Simulation summary

With r2SCAN+U, we obtain for MgV2O4 (I41/a) (temperature: 600) (remark: without scattering by spins) a lattice thermal conductivity along the most conductive direction at 600 K (BTE, r2SCAN+U) of 15.04 W/(m K), a κl,avg (600 K, isotopically pure, BTE, r²SCAN+U) of 14.96 W/(m K), a lattice thermal conductivity along the a axis at 600 K from the Boltzmann transport equation with r2SCAN+U of 14.85 W/(m K), a lattice thermal conductivity along the b axis at 600 K (BTE, r2SCAN+U) of 14.85 W/(m K) and a r²SCAN+U Boltzmann transport lattice thermal conductivity κ_lat along [001] at 600 K of 15.04 W/(m K).